First-principles data

Compound & Space group & Method & Wavelength (dip in reflectance) [nm] & Reflectance (dip in reflectance) [%] \\
\hline
Au2 Ba1 La1 & P4/mmm & DFT-r2SCAN & 420 & 21 \\
Ag3 Sc1 Zn4 & P4/mmm & DFT-r2SCAN & 480 & 49 \\
Ag5 Ba6 & Immm & DFT-r2SCAN & 610 & 19 \\
Y3PdGa3Si2 & P-62m & DFT-r2SCAN & 540 & 49 \\
MgCu6Zn5 & Cmmm & DFT-r2SCAN & 510 & 31 \\
Cu3Al & P4/mmm & DFT-r2SCAN & 460 & 42 \\
In1 La2 Ru1 & Amm2 & DFT-r2SCAN & 740 & 54 \\
Hf6Ru5Ir & Immm & DFT-r2SCAN & 450 & 44 \\
Co4 Fe1 & I4/mmm & DFT-r2SCAN & 620 & 48 \\
Ag5 Al1 Zn4 & P4/mmm & DFT-r2SCAN & 630 & 59 \\
In5 Sr4 Y1 & P4/mmm & DFT-r2SCAN & 520 & 56 \\
P3 Zn1 & Pmmn & DFT-r2SCAN & 530 & 27 \\
In4 Rh2 Sr1 Y1 & Amm2 & DFT-r2SCAN & 540 & 46 \\
Co1 Ru2 Ta1 & P4/mmm & DFT-r2SCAN & 650 & 58 \\
Ge1 Ir1 La1 & P6$_{3}$/mmc & DFT-r2SCAN & 520 & 45 \\
Cu1 Ga1 Ir1 Rh1 & F$\bar{4}$3m & DFT-r2SCAN & 720 & 50 \\